At the DFT-r2SCAN level, the (001) Au3InPd5Sn surface (C2/m) (slab: large) shows an adsorption energy of O by r2SCAN of 2.69 eV, an adsorption energy of OOH by r2SCAN of 4.54 eV and an adsorption energy of O less that of OOH by r2SCAN of -1.86 eV.

At the DFT-r2SCAN level, the (12-2) surface of Mn3Fe9Co (P1) shows an adsorption energy of O by r2SCAN of -1.515 eV.

At the DFT-r2SCAN level, the (0001) 4H-silver surface (P6_3/mmc) shows an adsorption energy of O by r2SCAN of 1.915 eV, an adsorption energy of OOH by r2SCAN of 3.85 eV and an adsorption energy of O less that of OOH by r2SCAN of -1.94 eV.

According to DFT-r2SCAN, the (100) Co3Pt surface (P2/c) (slab: large) has an adsorption energy of O by r2SCAN of 0.67 eV.